{"compound": "LaOsIrSi2", "space_group": "P4/nmm", "method": "r²SCAN", "volume of the unit cell [Å³]": 178.0, "number of formula units Z": 2}
{"compound": "PbHfO3", "space_group": "R3c", "method": "GGA-PBEsol", "volume of the unit cell (hexagonal axes) [Å³]": 419.5, "number of formula units Z": 6, "volume per atom [Å³]": 13.98}